compound	symmetry	functional	remark	result	expt.
O$_8$PuSc$_2$Y	Cmmm	DFT (r2SCAN)	-	computed E$_g$^dir 1.69 eV; computed E$_g$ (with SOC) 1.39 eV	-
BaMg$_2$O$_7$Si$_2$	C2/c	hybrid DFT (HSE06)	-	computed E$_g$^dir 6.57 eV; computed E$_g$ (with SOC) 6.47 eV	-
HfSe$_4$Sn	P2/m	hybrid DFT (HSE06)	-	computed E$_g$^dir 0.92 eV; computed E$_g$ (with SOC) 0.00 eV	-
monoclinic Mo$_9$O$_{26}$	P2/c	r2SCAN+U	-	computed E$_g$^dir 0.37 eV	-
Fe$_6$O$_{12}$PoSr$_4$Te	I4mm	hybrid DFT (HSE06)	-	computed E$_g$^dir 2.36 eV; computed E$_g$ (with SOC) 1.72 eV	-
C15H13IN2OS	P-1	hybrid DFT (HSE06)	-	computed E$_g$^dir 3.19 eV; computed E$_g$ (with SOC) 3.03 eV; computed lowest direct bandgap including spin-orbit interaction 3.17 eV	-
BaPm2PdO5	P4/mbm	DFT (r2SCAN)	4f levels left out	computed E$_g$^dir 2.75 eV	-
KY2NbO6	C2/m	hybrid DFT (HSE06)	-	computed E$_g$^dir 5.37 eV; computed E$_g$ (with SOC) 5.35 eV	-
Cu2ZnSiS4	Pc	hybrid DFT (HSE06)	-	computed E$_g$^dir 3.06 eV; computed E$_g$ (with SOC) 3.05 eV	Cu2ZnSiS4 (wurtz-stannite, Pmn21): smallest direct gap 3.32 eV (300 K); Cu2ZnSiS4 (α, orthorhombic): band gap 3.04 eV
Rb6H5Cl	C2/m	r2SCAN+rVV10	-	computed E$_g$^dir 3.73 eV	-
C$_5$H$_6$N$_4$O	P2$_1$/c	hybrid DFT (HSE06)	-	computed E$_g$^dir 3.58 eV; computed E$_g$ (with SOC) 3.51 eV	-
Mo$_2$NiO$_6$	P4$_2$/mnm	hybrid DFT (HSE06)	-	computed E$_g$^dir 2.22 eV; density 6.02 g/cm^3	-
Ca$_2$NiO$_6$Rh	C2/m	r2SCAN+U	-	computed E$_g$^dir 0.37 eV	-
Bi4Cu4Se9	Pnma	DFT (r2SCAN)	-	computed E$_g$^dir 0.53 eV; computed E$_g$ (with SOC) 0.15 eV	-
CuO$_8$Rb$_6$Si$_2$	P$\bar{1}$	hybrid DFT (HSE06)	-	computed E$_g$^dir 3.77 eV	-
Li2CuP4O12	P-1	hybrid DFT (HSE06)	-	computed E$_g$^dir 4.71 eV	-
RbAg2OsBr8	P-1	hybrid DFT (HSE06)	-	computed E$_g$^dir 0.19 eV	-
RaSiO3	P212121	hybrid DFT (HSE06)	-	computed E$_g$^dir 5.88 eV; computed E$_g$ (with SOC) 5.72 eV; computed lowest direct bandgap including spin-orbit interaction 5.87 eV	-
N2O4	P21/c	hybrid DFT (HSE06)	-	computed E$_g$^dir 4.28 eV	-
CuMo$_2$O$_8$Tm	C2/c	hybrid DFT (HSE06)	4f levels left out	computed E$_g$^dir 1.42 eV; computed E$_g$ (with SOC) 1.34 eV	-
Mg2SnTa2O8	C2/c	hybrid DFT (HSE06)	-	computed E$_g$^dir 4.12 eV; computed E$_g$ (with SOC) 3.91 eV; computed lowest direct bandgap including spin-orbit interaction 4.02 eV	-
Co$_3$O$_8$Te	P6$_3$mc	hybrid DFT (HSE06)	-	computed E$_g$^dir 1.80 eV; computed E$_g$ (with SOC) 1.58 eV	-
K4NpO5	P-1	hybrid DFT (HSE06)	-	computed E$_g$^dir 4.00 eV	-
Ga$_2$GeSe	I$\bar{4}$2d	GW (G0W0@r2SCAN)	-	computed E$_g$^dir 1.24 eV; spectral weight of the quasiparticle peak at the VBM 0.76; quasiparticle weight at the conduction band minimum 0.77; computed E$_g$ (with SOC) 1.15 eV; computed lowest direct bandgap including spin-orbit interaction 1.15 eV	-